| Crystal | Space group | Theory | Result |
|---|---|---|---|
| Ti3PtP2 | P-4m2, no. 115 | r2SCAN+rVV10 | volume of the unit cell 87.90 Å³; number of atoms in the cell 6 |
| BaSrCaMgSi2O8 | P3m1 | r²SCAN | volume of the unit cell (Z = 1) 178.5 Å³ |
| Sc2SbTe | P4/mmm, no. 123 | r²SCAN | volume of the unit cell (Z = 1) 101.6 Å³ |
| Ga3SiCN3 | P3m1, no. 156 | r²SCAN | volume of the unit cell 88.48 Å³; number of formula units Z 1 |
| ordered Ge0.25Si0.75O2 | Fmm2, no. 42 | SevenNet-0 (machine-learned potential) | volume of the unit cell (48 atoms) 898.0 Å³; volume per atom 18.71 Å³ |
| wurtzite ZnS | - | PET-MAD-S 1.6+D3(BJ) (machine-learned potential) | volume of the unit cell (4 atoms) 77.19 Å³ |
| Ca2Pd3Sn2 | R3m, no. 160 | GGA-PBEsol | volume of the unit cell (hexagonal axes, Z = 3) 435.9 Å³ |
| CsBr2F | P4/mmm, no. 123 | GGA-PBEsol | volume of the unit cell (Z = 1) 130.1 Å³ |
| KMg2V4Si8O24 | P2, no. 3 | r²SCAN | volume of the unit cell (Z = 1) 478.9 Å³; volume per atom 12.28 Å³ |
| CdSiSbAs | I212121 | DFT-LDA | volume of the unit cell (16 atoms) 419.9 Å³ |
| Mn5CuGa4 | P4/mmm | PET-OMat-S (machine-learned potential) | volume of the unit cell 134.0 Å³; number of formula units Z 1 |
| LuAuSn | F-43m, no. 216 | MACE-MPA-0 (machine-learned potential) | volume of the unit cell 292.8 Å³; number of atoms in the cell 12 |
| InHfSbS5 | P21/m, no. 11 | r2SCAN+rVV10 | volume of the unit cell (Z = 4) 756.2 Å³ |
| Pd6AlBi | P4/mmm, no. 123 | r²SCAN | volume of the unit cell (8 atoms) 126.6 Å³ |
| Mg2CuSi2 | C2/m, no. 12 | r²SCAN | volume of the unit cell 330.2 Å³; number of formula units Z 4 |
| anti-Ruddlesden–Popper Ba4As2O | - | r2SCAN+rVV10 | volume of the unit cell 455.0 Å³; number of formula units Z 2 |
| MgHN | Ama2 | r²SCAN | volume of the unit cell 114.6 Å³; number of atoms in the cell 12 |
| ZrNO4 | P21, no. 4 | r2SCAN+rVV10 | volume of the unit cell 583.2 Å³; number of atoms in the cell 48 |
| CaRu2Sb2 | I4/mmm, no. 139 | r²SCAN | volume of the unit cell (10 atoms) 217.1 Å³ |
| Sn5S6Se4 | C2/m | rVV10 | volume of the unit cell 750.1 Å³; number of formula units Z 2 |
| TiNbNi2 | R3m, no. 160 | r²SCAN | volume of the unit cell (hexagonal axes, 60 atoms) 813.0 Å³ |
| In2SiS | R-3m | GGA-PBEsol | volume of the unit cell (hexagonal axes) 255.8 Å³; number of atoms in the cell 12; volume per atom 21.31 Å³ |
| Cd15Be8RuO24 | P1, no. 1 | r2SCANh | volume of the unit cell (Z = 1) 573.1 Å³; volume per atom 11.94 Å³ |
| Sc8AsP5Te2 | Immm | GGA-PBEsol | volume of the unit cell 634.0 Å³; number of formula units Z 2 |
| MgRhZn | P-62m, no. 189 | r²SCAN | volume of the unit cell 142.7 Å³; number of formula units Z 3; volume per atom 15.86 Å³ |
| Cd3HgTe4 | P-43m, no. 215 | PBE+D3 | volume of the unit cell 282.3 Å³; number of formula units Z 1 |
| Lu2Y2GaN5 | R-3m, no. 166 | HSE | volume of the unit cell (hexagonal axes, Z = 3) 391.2 Å³; volume per atom 13.04 Å³ |
| YGa2 | I41/amd, no. 141 | r²SCAN | volume of the unit cell 250.2 Å³; number of atoms in the cell 12; volume per atom 20.85 Å³ |
| Sr3Fe2CuO8 | Pmmm, no. 47 | CHGNet 0.3.0 (machine-learned potential) | volume of the unit cell (14 atoms) 177.4 Å³ |
| HfAsP | P4/nmm, no. 129 | DFT-LDA | volume of the unit cell (Z = 2) 99.80 Å³ |
| ScAuZnAl | F-43m, no. 216 | PET-OMAD-S (machine-learned potential) | volume of the unit cell 264.7 Å³; number of atoms in the cell 16; volume per atom 16.54 Å³ |
| ordered Zn0.25Cd0.75As2 | P-3m1, no. 164 | GGA-PBEsol | volume of the unit cell (12 atoms) 247.8 Å³ |